r2SCAN predicts that Gd2MoO6 (C2/c) has a lowest optic-mode frequency ω_opt,min of 74 1/cm.